Simulation summary

| Crystal | Space group | Case | Method | Remark | Result |
|---|---|---|---|---|---|
| PtRh4Co3 | R-3m, No. 166 | - | r²SCAN | - | largest atomic moment 2.23 μB; magnetisation 0.99 T; size of the spin polarisation at Fermi level 48 %; lead of parallel spins over the best other order 46.5 meV per magnetic atom |
| anorpiment (As2S3) | - | Hg_As | the study of a defect (r2SCAN+rVV10, along one configuration coordinate) | - | width of the defect's emission band at half its height, at 300 K 0.40 eV; defect's Huang-Rhys factor 22.7 |
| AgCuAl2S4 | I-42m | Cu vacancy | HSE | - | transition level above valence band (0/-1) 0.25 eV; transition level below conduction band (0/-1) 2.33 eV |
| LuLiOSe | P4/nmm, No. 129 | - | r²SCAN | - | mean Bader charge (Li) 0.86 e; mean Bader charge (Lu) 2.14 e; mean Bader charge (O) -1.41 e; mean Bader charge (Se) -1.59 e |
| Ga2In2Ag5 | C2/m, No. 12 | - | r²SCAN | - | interband ε2 (0.5 eV) 89; interband ε2 (0.75 eV) 67; interband ε2 (1 eV) 48; interband ε2 (1.25 eV) 34; interband ε2 (1.5 eV) 31; interband ε2 (2 eV) 22 |
| AlBa2Se3 | R-3c, No. 167 | - | HSE | - | calculated least direct gap 2.65 eV; calculated band gap with spin-orbit coupling 2.37 eV |
| KVO2(SeO4)·3H2O | P21 | electrons | r2SCAN + SOC | - | Seebeck coefficient at 600 K (doping 1e+18 per cm³) -783 μV/K; Seebeck coefficient at 600 K (doping 1e+19 per cm³) -585 μV/K; Seebeck coefficient at 600 K (doping 1e+20 per cm³) -386 μV/K; Seebeck coefficient at 600 K (doping 1e+21 per cm³) -185 μV/K |
| TiZr4Hf3N8 | R-3m, No. 166 | - | r²SCAN | - | volume 11.6 Å³ per atom |
| Rh4Ni2Hf2C | I4/mmm, No. 139 | - | r²SCAN | - | quadrupole coupling size (Ni) 8.60 MHz; highest NQR line (Ni) 4.30 MHz; field gradient Vzz (Rh) -4.23 ×10²¹ V/m²; field gradient's asymmetry (Rh) 0.86; field gradient Vzz (C) -0.31 ×10²¹ V/m²; field gradient's asymmetry (C) 0.00 |
| Fr2PtCl6 | Fm-3m | Br substituting for Cl, 1 in 24 | r²SCAN | - | lattice constant a 10.51 Å; mean distance from the doped site to its nearest neighbour 2.478 Å; change in volume per atom 0.615 % |
| PdIrLa2 | P21/m, No. 11 | - | r²SCAN | doubtful: it includes the strain energy of another functional's geometry | formation energy -0.87 eV per atom |
| RhHf6Sb2 | P-62m, No. 189 | - | PBEsol + SOC | - | phonon energy below which half of the resistivity at 77 K lies 10 meV |